DFT results

## Cr$_{2}$Cl$_{3}$Br$_{3}$ (R3, no. 146)
LDA results
net moment per formula unit: 6.0 μB

## Tm3As2S3 (I4/mmm)
r2SCAN+rVV10 results
remark: 4f moments left out
total magnetic moment: 0.00 μB per formula unit

## NaMn(SO$_{4}$)$_{2}$ (C2/m, no. 12)
r2SCAN+U results
magnetic moment per formula unit: 0.00 μB

## CsMgI$_{3}$ (Pm-3m, no. 221)
r2SCAN results
magnetic moment: 0.00 μB/formula unit